| Formula | Space group | Case | Theory | N–host binding energy for a single guest atom [eV] | Relaxation volume of one N interstitial [Å^3] | Difference in total cell magnetic moment (with minus without one interstitial N atom) [μB] |
|---|---|---|---|---|---|---|
| FeIr2 | Immm | interstitial N | r²SCAN | -1.89 | 9.4 | 0.98 |